r2SCAN+rVV10 predicts that R-3m PdCoO2(01-12) on R-3c Ni3C(01-12) has an interface separation energy of 2.59 J/m2, a closest atomic contact across the interface of 1.84 Å and a ΔΦ (PdCoO2 relative to Ni3C) of 0.421 eV.